Computed values

Task: estimate the optPBE-vdW result for full-Heusler LuPd2Sn.
Answer: lowest optical phonon frequency at Γ (imaginary shown as negative) 75.55 cm^-1

Q: What does DFT-r2SCAN give for Ba2CeO4 (Pbam)?
A: The magnetic moment is 0.0 Bohr magnetons per atom.

Q: What does rev-vdW-DF2 give for BaIr2As2 (I4/mmm)?
A: The V/N is 21 Å³/atom.

Q: What does DFT-r2SCAN give for Sc4Ag3In2 (C2/m)?
A: The V/N is 21 Å³/atom.

Task: estimate the DFT-r2SCAN result for Sc2Pd3Cu2 (C2/m).
Answer: C11 204 GPa, C12 103 GPa, C13 90.9 GPa, C22 167 GPa, C23 121 GPa and C33 177 GPa

Q: What does DFT-r2SCAN give for Na3InCr2Se6 (C2/m)?
A: The V/N is 22 Å³/atom.

Q: What does r2SCAN + spin-orbit coupling give for LaScSe3 (Pnma)?
A: The spin-splitting energy ΔE (VB) is 0.00 meV, the valence-band spin-splitting coefficient α is 0.00 eV Å, the spin-splitting energy ΔE (CB) is 0.00 meV and the spin-splitting coefficient α for conduction electrons is 0.00 eV Å.

Task: estimate the DFT-r2SCAN result for La2Cu2Zn3 (C2/m).
Answer: nearest-neighbour Cu–Zn distance 2.55 angstrom and nearest-neighbour La–Cu distance 2.98 angstrom